Within PBEsol, Cu2ZnTiS2Se2 (C2) is found to have a unit cell volume (Z = 2) of 316.6 Å³.

Cd4ZnO5 (R3m) was studied in r²SCAN+rVV10, where its unit cell volume (hexagonal axes) equals 454.5 Å³, its number of formula units Z equals 3 and its volume per atom equals 15.15 Å³.